monoclinic Ag₂HgSnTeSe₃ (space group Cm) by r2SCAN+rVV10 => blueshift of the highest-frequency Raman-active mode under 1% linear compression 10.1 1/cm
tetragonal magnesium mercury cadmium selenide MgHgCd₂Se₄ (space group I4̄2m), Li_Hg by r2SCAN+rVV10 with HSE06 band edges => transition level ε(0/−1) measured from the VBM 0.11 eV, transition level ε(0/−1) measured down from the CBM 1.50 eV
Na3Sn2ClF6 (space group R-3c), Mg on Na's site, site 6b at 0 0 0, in the growth that favours it most by r2SCAN with HSE06 band edges => defect formation energy at mid-gap 0.36 eV
Al3NPAs (space group P3m1) by MACE-MPA-0 (machine-learned potential) => softest optical mode frequency at q = 0 (negative if unstable) 83.44 1/cm